First-principles data

Calculations on CaHg4F12 (space group I4/mmm) with r2SCAN yield an E_hull of 63 meV/atom, a cohesive energy of the solid of 2.71 eV/atom, a density of states at the Fermi level of 0.31 per eV per atom, a bare Sommerfeld coefficient of 12.4 mJ/(mol K²), a mass density of 5.81 g/cm³ and a formation energy per atom including spin-orbit coupling of -1.855 eV/atom.
Calculations on YZrSi (space group P4/nmm) with r2SCAN yield an E_hull of 44 meV/atom, a cohesive energy of the solid of 5.54 eV/atom, a density of states at the Fermi level of 0.71 per eV per atom, a bare Sommerfeld coefficient of 5.01 mJ/(mol K²) and a mass density of 5.04 g/cm³.
With r2SCAN, we obtain for CrRh2O6 (space group P-31m) an E_hull of 125 meV/atom, a cohesive energy of the solid of 4.73 eV/atom, a density of states at the Fermi level of 0.35 per eV per atom, a bare Sommerfeld coefficient of 7.38 mJ/(mol K²) and a mass density of 6.60 g/cm³.
Calculations on Fe2InSnO6 (space group P1) with r²SCAN+U yield a phonon contribution to the entropy (T = 50 K) of 10 J/(mol K), a phonon contribution to the entropy (T = 100 K) of 42 J/(mol K), a phonon contribution to the entropy (T = 200 K) of 122 J/(mol K), a phonon contribution to the entropy (T = 298 K) of 192 J/(mol K), a phonon contribution to the entropy (T = 600 K) of 344 J/(mol K) and a phonon contribution to the entropy (T = 1000 K) of 466 J/(mol K).